First-principles data

| formula | space group | system | method | remark | result |
|---|---|---|---|---|---|
| ScMg2Pt | Cmcm | - | r2SCAN | - | spectral reflectance R(λ) at 450 nm 50 %; spectral reflectance R(λ) at 550 nm 56 %; spectral reflectance R(λ) at 633 nm 60 %; spectral reflectance R(λ) at 650 nm 61 % |
| Zr3SSe3Te2 | P3m1 | (0001) in-plane biaxial strain of +2.4%, no out-of-plane cell relaxation | vdW-DF-cx | - | electronic DOS in a window of about ±0.2 eV centered on the Fermi energy 0.225 states/eV per atom; ΔE vs. the undeformed cell 9.969 meV per atom; average in-plane stress (tensile positive) 2.622 GPa |
| Co2Ni2GePb | P4mm | - | PBEsol | - | net magnetic moment μ 0.22 μ_B/atom |
| EuC2 | I4/mmm | - | r2SCAN | - | Re(ε) at 633 nm 0.12; ε2 at 633 nm 2.6 |
| Ca6SnO8 | Fm-3m | Ca vacancy | r2SCAN with HSE06 band edges | further charges may be stable | spectral width of the emission at T = 300 K (e⁻ capture, initial q = -1) 0.57 eV |
| SrCaAl | Cmcm | - | r2SCAN | - | unscreened Drude ħω_p 2.79 eV; lowest of the three principal unscreened plasma energies 2.23 eV; lowest bulk plasmon energy 9.70 eV; negative of the ratio of the real to the imaginary part of the permittivity at 633 nm 0.67; solar absorptivity of the opaque material 40 %; visible light transmission (VLT) through a 10 nm film 46 % |
| Ba2LaTe3 | P-3m1 | - | r2SCAN+rVV10 | - | 11 component of the elastic stiffness tensor in Voigt notation 68.1 GPa; 12 component of the elastic stiffness tensor in Voigt notation 20.5 GPa; 13 component of the elastic stiffness tensor in Voigt notation 31.9 GPa; 33 component of the elastic stiffness tensor in Voigt notation 60.8 GPa; 44 component of the elastic stiffness tensor in Voigt notation 35.4 GPa; 14 component of the elastic stiffness tensor in Voigt notation 16.4 GPa |
| InGa2P3 | Cmc21 | -2.4% biaxial strain in the (100) plane | r2SCAN | - | atomic volume 21.3 Å^3/atom |
| Ge(111) covered by TaPt3 | - | - | r2SCAN with HSE06 band edges | this method failed its lab check | Schottky barrier Φn 0.71 eV; Schottky barrier Φp -0.06 eV |
| Cs4Li3AgTi2Te8 | C2 | - | PBEsol | - | atomic volume 34.9 Å^3/atom |
| Nb3Mo4 | I4/mmm | - | r2SCAN | - | unscreened Drude ħω_p 7.55 eV; lowest of the three principal unscreened plasma energies 7.10 eV; lowest bulk plasmon energy 11.06 eV; negative of the ratio of the real to the imaginary part of the permittivity at 633 nm 0.11; solar absorptivity of the opaque material 33 %; visible light transmission (VLT) through a 10 nm film 16 % |
| GeF4 | I-43m | at 3 GPa | DD-r2SCANH | - | computed smallest valence-to-conduction band gap at the same k-point 12.17 eV; median energy of optical transitions 21.11 eV |
| Se2S | C2 | electrons | r2SCAN + spin-orbit coupling | - | peak thermoelectric power factor per relaxation time at 300 K for a thermopower magnitude of 100 μV/K or more 9.3 ×10¹⁰ W/(m K² s) |
| In2PBi | I-42d | constrained to the In2AsBi lattice | PET-OMAD-S (machine-learned potential) | - | lowest zone-center optical phonon frequency (negative if imaginary) 35.63 cm-1 |
| Sr2FeO3Br | P4/nmm | inner-shell 2p3/2 electrons of Fe atoms | HSE06 | - | electron binding energy with the valence band edge Ev taken as zero 707.06 eV |
| Ni2CoCuIn2 | P3m1 | - | PBEsol | - | net magnetic moment μ 0.12 μ_B/atom |
| MnPd4Ag3 | I4/mmm | - | r2SCAN + spin-orbit coupling | - | orbital contribution to the Pd magnetic moment with spins oriented along the c axis 0.008 μ_B; orbital magnetic moment of palladium with spins along the a axis 0.007 μ_B |
| BaLa2Se4 | Cmcm | temperature: 300 K | r2SCAN+rVV10 | - | κ_lat 1.3 W/m·K; lattice thermal conductivity κ_pure of isotopically pure material 1.3 W/m·K; lattice thermal conductivity κL for 100 nm grains 1.1 W/m·K; lattice thermal diffusivity αL 1.0 mm²/s; volumetric heat capacity at constant volume 1.24 MJ/(m³ K); mode-heat-capacity-weighted average anharmonic linewidth as a percentage of frequency 2.8 |
| Y4IrCl5 | C2/m | - | r2SCAN+rVV10 | - | number of electrons in occupied 4d states per Y atom 1.8; EF-referenced center of mass of the occupied Y 4d partial DOS -3.14 eV; number of electrons in occupied 5d states per Ir atom 7.9; EF-referenced center of mass of the occupied Ir 5d partial DOS -3.10 eV; number of electrons in occupied 3p states per Cl atom 5.4; EF-referenced center of mass of the occupied Cl 3p partial DOS -6.33 eV |
| C13H13NO2S | P-1 | - | r2SCAN+rVV10 | - | modulus of the sulfur nuclear quadrupole coupling e²Qq/h 30.5 MHz; highest NQR transition frequency for S 17.4 MHz |
| delafossite LaCuO2 | R-3m | Zr on La's site, in the growth that favours it most | r2SCAN with HSE06 band edges | - | formation energy in the -1 charge state with the Fermi level at the valence band maximum 6.19 eV |
| hexagonal ZnO(10-10) grown on polar orthorhombic ZrO2(100), lattice match 2 | - | - | r2SCAN+rVV10 with HSE06 band edges | - | band offset VBM(ZnO) − VBM(ZrO2) 1.11 eV; band offset CBM(ZnO) − CBM(ZrO2) -1.87 eV |
| Na4ZnCr3O8 | R-3m | - | r2SCAN+U | - | spectral reflectance R(λ) at 450 nm 13 %; spectral reflectance R(λ) at 550 nm 10 %; spectral reflectance R(λ) at 633 nm 9 %; spectral reflectance R(λ) at 650 nm 8 % |
| Ir4Rh6NiPt3 | P1 | - | HISS | - | electronic DOS in a window of about ±0.4 eV centered on the Fermi energy 0.739 states/eV per atom; excess enthalpy over a mechanical mixture of C2/m Ir2Rh3Pt2 and C2/m Ir2Rh3Ni2 -4.026 meV per atom |